DFT-r2SCAN predicts that Sr$_{3}$Zn$_{2}$Si$_{2}$ (C2/m) has an absorptive part ε$_{2}$ of the interband dielectric function averaged from 800 to 2500 nm of 16. DFT-r2SCAN predicts that Cr$_{6}$AlGe (Pm$\bar{3}$) has an average Cr Bader charge of 0.08 e, an average Al Bader charge of 0.56 e and an average Ge Bader charge of -1.03 e. DFT-HSE06 predicts that the La$_{10}$S$_{19}$(100) surface (P4$_{2}$/n) (S termination above La$_{2}$S$_{2}$, from the bulk band edges) has a surface electron affinity of 3.46 eV. r2SCAN with spin–orbit coupling predicts that holes in Ca2CdP2 (Cmc21) has a thermopower S with 1e+18 carriers/cm³ at room temperature of 428 μV K⁻¹, a thermopower S with 1e+19 carriers/cm³ at room temperature of 237 μV K⁻¹, a thermopower S with 1e+20 carriers/cm³ at room temperature of 93 μV K⁻¹ and a thermopower S with 1e+21 carriers/cm³ at room temperature of 54 μV K⁻¹.